Calculations on CuTiZr (I4mm, #107) with DFT (r2SCAN) yield a unit cell volume (6 atoms) of 103.3 Å³ and a volume per atom of 17.21 Å³. With MACE-MPA-0 (machine-learned potential), we obtain for BiCeOS2 (P4/nmm, #129) a unit cell volume of 220.3 Å³, a number of atoms in the cell of 10 and a volume per atom of 22.03 Å³. Calculations on Hf3TiPd2 (P4mm) with DFT (r2SCAN) yield a volume of the conventional unit cell (6 atoms) of 110.8 Å³. With r2SCANh, we obtain for Cu15IrB16S32 (P-4) a unit-cell volume (64 atoms) of 900.5 Å³ and a volume per atom of 14.07 Å³. Calculations on InNi2Ti (Fm-3m, #225) with r2SCAN+D4 yield a cell volume V of 221.6 Å³, a number of atoms in the cell of 16 and a volume per atom of 13.85 Å³. Calculations on ZrO2 (Pca21) with DFT (r2SCAN) yield a volume of the unit cell of 136.9 Å³, a number of formula units Z of 4 and a volume per atom of 11.41 Å³. With DFT (PBEsol), we obtain for O5TiZr4 (C2/m, #12) a unit cell volume of 252.7 Å³ and a number of formula units Z of 2. Calculations on TaVN2 (Imm2) with PET-OMAD-S (machine-learned potential) yield a volume of the conventional unit cell of 76.77 Å³ and a number of atoms in the cell of 8. Calculations on Ag3Hf5 (P4/mmm, #123) with DFT (PBEsol) yield a volume of the unit cell of 156.5 Å³, a number of formula units Z of 1 and a volume per atom of 19.56 Å³. Calculations on AsBa2SbSn (P21/m, #11) with PET-OMat-S (machine-learned potential) yield a unit cell volume (Z = 2) of 401.2 Å³. Calculations on CMo2N2Ti (I4mm, #107) with r2SCAN+SOC yield a unit-cell volume of 122.9 Å³ and a number of formula units Z of 2. Calculations on lead niobate (P-3, #147) with DFT (r2SCAN) yield a conventional cell volume (9 atoms) of 130.9 Å³ and a volume per atom of 14.54 Å³.